Calculated properties

BaMg9Ag2 (I41/amd) was studied in r²SCAN, where its interband ε2 (0.5 eV) equals 103, its interband ε2 (0.75 eV) equals 70, its interband ε2 (1 eV) equals 51, its interband ε2 (1.25 eV) equals 36, its interband ε2 (1.5 eV) equals 31 and its interband ε2 (2 eV) equals 18. W$_4$Ir$_5$Ga (P4/mmm) was studied in r²SCAN, where its interband ε2 (0.5 eV) equals 31, its interband ε2 (0.75 eV) equals 29, its interband ε2 (1 eV) equals 28, its interband ε2 (1.25 eV) equals 27, its interband ε2 (1.5 eV) equals 29 and its interband ε2 (2 eV) equals 29. Within r²SCAN, Ti$_4$Ir$_5$Zn (P4/mmm) is found to have an interband ε2 (0.5 eV) of 103, an interband ε2 (0.75 eV) of 31, an interband ε2 (1 eV) of 23, an interband ε2 (1.25 eV) of 25, an interband ε2 (1.5 eV) of 21 and an interband ε2 (2 eV) of 25. Hf$_2$AsS$_2$ (R$\bar{3}$m) was studied in r²SCAN+rVV10, where its interband ε2 (3 eV) equals 6.3 and its interband ε2 (5 eV) equals 9.6. KCu$_4$Se$_3$ (P4/mmm) was studied in r²SCAN, where its interband ε2 (0.5 eV) equals 16, its interband ε2 (0.75 eV) equals 3.6, its interband ε2 (1 eV) equals 2.3, its interband ε2 (1.25 eV) equals 1.7, its interband ε2 (1.5 eV) equals 1.2 and its interband ε2 (2 eV) equals 1.9. TiAgZn$_2$ (Fm$\bar{3}$m) was studied in r²SCAN, where its interband ε2 (3 eV) equals 11 and its interband ε2 (5 eV) equals 12. ZrAu2Zn6 (C2/m) was studied in r²SCAN, where its interband ε2 (0.5 eV) equals 40, its interband ε2 (0.75 eV) equals 38, its interband ε2 (1 eV) equals 42, its interband ε2 (1.25 eV) equals 42, its interband ε2 (1.5 eV) equals 37 and its interband ε2 (2 eV) equals 28. Within r²SCAN, Zr$_2$TiNbN (P4/mmm) is found to have an interband ε2 (0.5 eV) of 86, an interband ε2 (0.75 eV) of 51, an interband ε2 (1 eV) of 34, an interband ε2 (1.25 eV) of 28, an interband ε2 (1.5 eV) of 27 and an interband ε2 (2 eV) of 21.